formula; space group; theory; volume [Å³/atom]
CaScCF; P21/m; DFT-r2SCAN; 18